{"compound": "1T-tin disulfide", "system": "under biaxial strain of -4.5% in the (0001) plane", "method": "PET-MAD-S 1.6+D3(BJ) (machine-learned potential)", "total energy per atom referenced to zero strain [meV per atom]": 52.63, "mean biaxial stress (tension positive) [GPa]": -8.747}
{"compound": "PbBaBO3Br", "space_group": "P3", "system": "under biaxial strain of +1.2% in the (0001) plane", "method": "r2SCAN-L", "total energy per atom referenced to zero strain [meV per atom]": 1.123, "mean biaxial stress (tension positive) [GPa]": 0.947}
{"compound": "GaYF6", "space_group": "Fm-3m", "system": "ε_biax = +2% in the (001) plane, all other strains zero", "method": "r2SCAN", "total energy per atom referenced to zero strain [meV per atom]": 10.46, "mean biaxial stress (tension positive) [GPa]": 4.753}
{"compound": "Co3MoW2", "space_group": "Pmm2", "system": "under biaxial strain of +1.2% in the (010) plane", "method": "HISS", "total energy per atom referenced to zero strain [meV per atom]": 4.003, "mean biaxial stress (tension positive) [GPa]": 3.665}
{"compound": "CuAl3W10Ti2", "space_group": "Fmm2", "system": "under biaxial strain of +3% in the (001) plane", "method": "EAM (force field)", "total energy per atom referenced to zero strain [meV per atom]": 43.84, "mean biaxial stress (tension positive) [GPa]": 13.58}
{"compound": "chalcopyrite magnesium silicon nitride", "system": "under biaxial strain of +3% in the (001) plane", "method": "PBEsol", "total energy per atom referenced to zero strain [meV per atom]": 8.634, "mean biaxial stress (tension positive) [GPa]": 4.324}
{"compound": "ordered Sn0.125Ge0.125Si0.75", "space_group": "P-42m", "system": "under biaxial strain of -1.2% in the (001) plane", "method": "PET-OMAD-S (machine-learned potential)", "total energy per atom referenced to zero strain [meV per atom]": 2.397, "mean biaxial stress (tension positive) [GPa]": -1.487}
{"compound": "InAl3As2P2", "space_group": "P3m1", "system": "-1.5% uniaxial strain along [11-20], other dimensions held", "method": "PET-OMAD-S (machine-learned potential)", "total energy per atom referenced to zero strain [meV per atom]": 1.982, "uniaxial stress (tension positive) [GPa]": -1.857}
{"compound": "Sn2Rh", "space_group": "Fm-3m", "system": "under biaxial strain of -2% in the (001) plane", "method": "PET-MAD-S 1.6 (machine-learned potential)", "total energy per atom referenced to zero strain [meV per atom]": 7.242, "mean biaxial stress (tension positive) [GPa]": -2.752}
{"compound": "NbLaBa2O6", "space_group": "C2/m", "system": "+2% [010] uniaxial strain, lateral dimensions fixed", "method": "PBEsol", "total energy per atom referenced to zero strain [meV per atom]": 3.761, "uniaxial stress (tension positive) [GPa]": 3.741}
{"compound": "BaCaTi2O6", "space_group": "Pmm2", "system": "+2.4% biaxial strain in the (100) plane, other dimensions held", "method": "rigid-ion Morse (force field)", "remark": "doubtful", "total energy per atom referenced to zero strain [meV per atom]": 15.19, "mean biaxial stress (tension positive) [GPa]": 7.832}
{"compound": "zirconium germanate (ZrGeO4)", "space_group": "P4/nbm", "system": "ε_biax = +2% in the (001) plane, all other strains zero", "method": "r2SCAN+D3(BJ)", "total energy per atom referenced to zero strain [meV per atom]": 13.44, "mean biaxial stress (tension positive) [GPa]": 10.04}